SrZn$_{2}$F$_{6}$ (010) (C2/m, monoclinic), d$_{slab}$ = 6.0 Å; r²SCAN+SOC; surface energy: 0.5 J/m²
CrIr$_{5}$ (10$\bar{1}$0) (P$\bar{6}$2m, hexagonal), d$_{slab}$ = 4.1 Å; r2SCAN meta-GGA (remark: doubtful: it includes the strain energy of another functional's geometry); surface energy: 3.0 J/m²
LaZn$_{2}$AlGe (001) (P4/nmm, tetragonal), outermost layer a half layer of Zn, subsurface Ge; r2SCAN meta-GGA; surface energy: 1.2 J/m²
Hf2TeSe (P-6m2), (10-11) surface; r2SCAN meta-GGA; surface energy: 1.3 J/m²
TlNbO3 (Fd-3m), (110) surface; DFT (PBEsol); surface energy: 0.8 J/m²
Ca$_{2}$Pt$_{3}$Sn$_{5}$ (103) (Pnma, orthorhombic); r2SCAN meta-GGA; surface energy: 0.8 J/m²
FeCuZn (001) (P4/nmm, tetragonal); r2SCAN meta-GGA; surface energy: 1.6 J/m²
Fe$_{7}$Ga (112) (I4/mmm, tetragonal); r2SCAN meta-GGA; surface energy: 2.3 J/m²